DFT results

crystal; space group; method; result
cubic ZrN; -; PBEsol; "conventional cell volume 94.42 Å³; number of atoms in the cell 8"
TiRh2Zn intermetallic; Fm-3m; AM05; "volume of the conventional unit cell 218.0 Å³; number of atoms in the cell 16; volume per atom 13.63 Å³"
full-Heusler TiRu2Ge; -; RPBE; "cell volume V (Z = 4) 228.8 Å³; volume per atom 14.30 Å³"
SnSrTeO6; P312; PBEsol; "unit cell volume 131.2 Å³; number of formula units Z 1; volume per atom 14.58 Å³"